Compound; Space group; Case; Functional; Remark; Result; experimental value
cubic GaLiK2F6; Fm-3m, No. 225; at 7.5 GPa; HSE06+BSE; -; "electron–hole binding energy of the lowest direct excitonic state 2.168 eV; lowest bright exciton energy 7.835 eV; n_BSE(589 nm) 1.535"; -
tetragonal TaTlK2Se4; I-42m, No. 121; (001) in-plane biaxial strain of -3.6%; HSE06+BSE; -; electron–hole binding energy of the lowest direct excitonic state 0.387 eV; -
tetragonal XeF2; I4/mmm, No. 139; at 2 GPa; HSE06+BSE; -; "electron–hole binding energy of the lowest direct excitonic state 2.713 eV; lowest bright exciton energy 3.206 eV"; -
tetragonal TiRb2BrCl5; I4mm, No. 107; -; HSE06+BSE; -; "electron–hole binding energy of the lowest direct excitonic state 1.866 eV; lowest bright exciton energy 1.676 eV"; -
KCuC2; P42/mmc; -; HSE06+BSE; -; "electron–hole binding energy of the lowest direct excitonic state 0.955 eV; lowest bright exciton energy 2.466 eV"; -
orthorhombic Li2GeO3; Cmc21, No. 36; in the Li2SiO3 lattice; HSE06+BSE; -; "electron–hole binding energy of the lowest direct excitonic state 1.029 eV; lowest bright exciton energy 4.841 eV; n_BSE(589 nm) 1.790"; unstrained Li2GeO3 (orthorhombic, Cmc21): refractive index = 1.73 (at 589 nm, single value)
orthorhombic SeO2; Pmc21, No. 26; ε_[010] = +2%, uniaxial; HSE06+BSE; -; "electron–hole binding energy of the lowest direct excitonic state 1.280 eV; lowest bright exciton energy 4.238 eV; n_BSE(589 nm) 2.114"; unstrained SeO2 (P42/mbc): refractive index = 1.76 (at 589 nm)
trigonal LuBaO6Br; P312, No. 149; at 6 GPa; HSE06+BSE; doubtful; electron–hole binding energy of the lowest direct excitonic state 1.179 eV; -
AlNbO4; Pnc2; -; HSE06+BSE; -; "electron–hole binding energy of the lowest direct excitonic state 0.896 eV; lowest bright exciton energy 4.106 eV; n_BSE(589 nm) 2.286"; -
rhombohedral TlAgNa2F6; R3, No. 146; (11-20) in-plane biaxial strain of -3%; HSE06+BSE; -; electron–hole binding energy of the lowest direct excitonic state 1.111 eV; -
rhombohedral AlCr2ScO6; R3, No. 146; ε_[0001] = +1.6%, uniaxial; HSE06+BSE; -; electron–hole binding energy of the lowest direct excitonic state 2.251 eV; -
monoclinic CdTlFCl2; P21/m, No. 11; -; HSE06+BSE; -; "electron–hole binding energy of the lowest direct excitonic state 0.690 eV; n_BSE(589 nm) 2.082"; -
trigonal InLiCs2Cl6; P-3m1, No. 164; ε_[1-100] = +1.5%, uniaxial; HSE06+BSE; -; "electron–hole binding energy of the lowest direct excitonic state 1.381 eV; lowest bright exciton energy 4.139 eV; n_BSE(589 nm) 1.808"; -
trigonal BaSb2O6; P-31m, No. 162; -; HSE06+BSE; -; "electron–hole binding energy of the lowest direct excitonic state 0.803 eV; lowest bright exciton energy 4.280 eV; n_BSE(589 nm) 1.888"; -
cubic AuBC4N4; P-43m, No. 215; -; HSE06+BSE; -; "electron–hole binding energy of the lowest direct excitonic state 1.591 eV; lowest bright exciton energy 3.955 eV; n_BSE(589 nm) 1.826"; -
anatase-type ZrO2; I41/amd, No. 141; at 12 GPa; HSE06+BSE; -; "electron–hole binding energy of the lowest direct excitonic state 0.537 eV; n_BSE(589 nm) 2.145"; ZrO2 (cubic, Fm-3m) at ambient pressure: refractive index = 2.16 (single crystal, at 589 nm, synthetic cubic zirconia gem)
palmierite-type Nb2Ba3O8; -; -; HSE06+BSE; -; "electron–hole binding energy of the lowest direct excitonic state 1.218 eV; lowest bright exciton energy 5.087 eV; n_BSE(589 nm) 1.994"; -
Si4H11NO2Te; Pmn21; -; HSE06+BSE; -; "electron–hole binding energy of the lowest direct excitonic state 1.632 eV; lowest bright exciton energy 2.892 eV"; -
tetragonal MgCu2Cl4; I-42m, No. 121; -; HSE06+BSE; -; "electron–hole binding energy of the lowest direct excitonic state 0.677 eV; lowest bright exciton energy 2.750 eV; n_BSE(589 nm) 1.865"; -
rhombohedral Sr2TeI2; R-3m, No. 166; -; HSE06+BSE; -; "electron–hole binding energy of the lowest direct excitonic state 0.705 eV; lowest bright exciton energy 3.463 eV; n_BSE(589 nm) 2.332"; -
trigonal Zr2TiBa3O9; P-3m1, No. 164; -; HSE06+BSE; -; "electron–hole binding energy of the lowest direct excitonic state 0.549 eV; n_BSE(589 nm) 2.343"; -
triclinic CH7B3O; P-1, No. 2; -; HSE06+BSE; -; "electron–hole binding energy of the lowest direct excitonic state 1.955 eV; lowest bright exciton energy 3.771 eV; n_BSE(589 nm) 1.793"; -
titanite-type TaAlCaO5; -; -; HSE06+BSE; -; "electron–hole binding energy of the lowest direct excitonic state 0.998 eV; lowest bright exciton energy 5.000 eV; n_BSE(589 nm) 2.033"; -